DFT results

- triclinic VO₂ (P1): r2SCAN+U minimum V–O interatomic distance 1.71 Å
- monoclinic CaMg₃Ga (P2₁/m): DFT-r2SCAN EFG Vzz (Ca) 1.70 ×10²¹ V/m², Ca-site field-gradient asymmetry parameter 0.26, modulus of the calcium nuclear quadrupole coupling e²Qq/h 1.68 MHz, highest nuclear quadrupole resonance frequency of calcium 0.357 MHz, EFG Vzz (Ga) -2.50 ×10²¹ V/m², Ga-site field-gradient asymmetry parameter 0.25
- orthorhombic ordered Zn₀.₂Cd₀.₈Se₀.₂Te₀.₈ (Imm2): DFT-PBEsol average electron effective mass 0.06 m0
- tetragonal MnGe₂SeTe₂ (I4/mmm): DFT-HSE06 (remark: not the ground state) largest on-site spin moment 4.702 Bohr magnetons